C2H5FeN2O2S (P21/c) | r2SCAN+rVV10 | Vzz(Fe) 4.33 ×10²¹ V/m² | (Vxx − Vyy)/Vzz at the Fe site 0.87 | Vzz(S) 11.3 ×10²¹ V/m² | (Vxx − Vyy)/Vzz at the S site 0.96 | absolute value of eQV_zz/h at the sulfur nucleus 18.9 MHz | S NQR frequency ν_NQR (highest line) 10.8 MHz
C4H2Cl2N4O2 (C2/c) | r2SCAN+rVV10 | ΔEf -0.13 eV atom⁻¹